Computed values

ordered Cd₀.₆₂₅Hg₀.₃₇₅O [P1, No. 1] was studied in rev-vdW-DF2, where its E_mix (ref. HgO and CdO, both Pnma) equals 14.85 meV/atom.